DFT results

Compound  Space group  Case  Theory  ρ(300 K) [uOhm cm]
breithauptite (nickel antimonide)  -  -1.5% uniaxial strain along [0001]  PBEsol  9.3
TaPd₂  No. 71  -  PBEsol  13.6